First-principles data

Formula, Symmetry, Method, Width of hyperbolic range [eV], Mean interband ε2 from 800 to 2500 nm
CaYMg14, P4/mmm, r2SCAN, 0.00, 70
YZrNi₂ intermetallic, Amm2, r2SCAN, 0.00, 36
Ba₆Au₂Zn intermetallic, Fmmm, r²SCAN+rVV10, 0.00, 22